Computed values

MgGa2SnN4 (I-4), interstitial H | r2SCAN | V(host + one H atom) − V(host) 8.7 Å3 | change in total magnetic moment of the cell on adding one H atom 0.00 μB